Simulation summary

When Ag₂SiTe₃ (space group Imm2, no. 44) is calculated with r2SCAN+rVV10, the solar absorptance at zero transmittance is 70 %, the daylight transmittance of a 10 nm film is 51 %, the energy width ΔE of the hyperbolic window is 0.27 eV and the average imaginary part of the interband relative permittivity (800–2500 nm) is 4.2. When Ga₄BiAs₃ (space group P-43m, no. 215) is calculated with r2SCAN+rVV10, the solar absorptance at zero transmittance is 61 %, the daylight transmittance of a 10 nm film is 35 % and the average imaginary part of the interband relative permittivity (800–2500 nm) is 2.5. When zinc-blende GaBi (space group F-43m) is calculated with r2SCAN+rVV10, the solar absorptance at zero transmittance is 54 %, the daylight transmittance of a 10 nm film is 34 % and the average imaginary part of the interband relative permittivity (800–2500 nm) is 18.